Calculated properties

Na2SnBrCl3 (space group Imm2) / G0W0 from r2SCAN (with r2SCAN's spin-orbit coupling added) / theoretical minimum direct band gap (G0W0+SOC): 2.94 eV / theoretical G0W0+SOC direct–fundamental gap difference: 0.00 eV
MoRhP2 (space group P63/mmc) / r2SCAN / N_4d(EF) of Mo in states/(eV·Mo atom): 0.52 / N_4d(EF) of Rh in states/(eV·Rh atom): 0.52 / N_3p(EF) of P in states/(eV·P atom): 0.26